Computed values

## ScZrTaB6 (R3m)
r2SCAN meta-GGA results
density ρ: 7.28 g/cm3
cohesive energy (E_coh): 7.08 eV/atom
DOS(EF): 0.084 per eV per atom

## tetragonal iron(II) molybdate (I4₁md)
r2SCAN meta-GGA results
density ρ: 5.53 g/cm3
energy above the convex hull of competing phases: 58 meV atom⁻¹
cohesive energy (E_coh): 5.49 eV/atom
DOS(EF): 0.31 per eV per atom
lab value: FeMoO4 (β (MnMoO4 type, monoclinic), C2/m): density = 4.368 g/cm³ (X-ray density)

## rhombohedral Al₃Ta₂Zn (R-3m)
r2SCAN meta-GGA results
density ρ: 9.27 g/cm3
cohesive energy (E_coh): 5.01 eV/atom
DOS(EF): 0.258 per eV per atom

## hexagonal B₁₃Ta₂Zr₅ (P-6m2)
DFT (PBE) results
density ρ: 7.67 g/cm3
energy above the convex hull of competing phases: 53 meV atom⁻¹
cohesive energy (E_coh): 7.32 eV/atom
DOS(EF): 0.13 per eV per atom

## monoclinic AgCuF₄ (P2₁/c)
r2SCAN meta-GGA results
density ρ: 5.59 g/cm3
energy above the convex hull of competing phases: 5 meV atom⁻¹
cohesive energy (E_coh): 3.30 eV/atom

## cubic Cs₃F₆In (Fm-3m)
r2SCAN meta-GGA results
density ρ: 4.53 g/cm3
cohesive energy (E_coh): 3.93 eV/atom

## KTa(BO3)2 (R-3)
r2SCAN meta-GGA results
density ρ: 4.48 g/cm3
energy above the convex hull of competing phases: 13 meV atom⁻¹
cohesive energy (E_coh): 6.59 eV/atom

## CaSiP2 (I-42d)
r2SCAN+rVV10 results
density ρ: 2.53 g/cm3
energy above the convex hull of competing phases: 30 meV atom⁻¹
cohesive energy (E_coh): 4.33 eV/atom

## monoclinic BaI₄ (P2₁)
r2SCAN+rVV10 results
density ρ: 4.91 g/cm3
cohesive energy (E_coh): 2.84 eV/atom

## hexagonal boron nitride (P-6m2)
optB86b-vdW results
density ρ: 2.32 g/cm3
lab value: BN (phase not stated): density = 2.25 g/cm³ (ceramic, 0 to 5% porosity)

## trigonal C₂In₂TaTi₃ (P3m1)
r2SCAN meta-GGA results
density ρ: 7.96 g/cm3
energy above the convex hull of competing phases: 2 meV atom⁻¹
cohesive energy (E_coh): 5.99 eV/atom
DOS(EF): 0.34 per eV per atom

## tetragonal CoHf₅Si₄ (P4/mnc)
r2SCAN meta-GGA results
density ρ: 10.41 g/cm3
energy above the convex hull of competing phases: 137 meV atom⁻¹
cohesive energy (E_coh): 6.23 eV/atom
DOS(EF): 0.45 per eV per atom